Calculated properties

1. Mg2NF (101) [I41/amd] covered by molybdenum dioxide (100) [P42/mnm], fit 2: r2SCAN+rVV10 shortest distance across 1.95 Å, interface dipole 1.96 eV
2. gadolinium aluminate (100) [Pnma] covered by aluminum (111) [Fm-3m]: r2SCAN+rVV10 shortest distance across 1.83 Å, interface dipole 0.711 eV
3. AgCu2PS4 (010) [Pmn21] covered by vanadium monoboride (010) [Cmcm]: r2SCAN+rVV10 shortest distance across 1.97 Å, interface dipole -1.31 eV
4. manganese dioxide (100) [P42/mnm] covered by Ta3B2 (111) [P4/mbm]: r2SCAN+rVV10 shortest distance across 1.92 Å, interface dipole -2.72 eV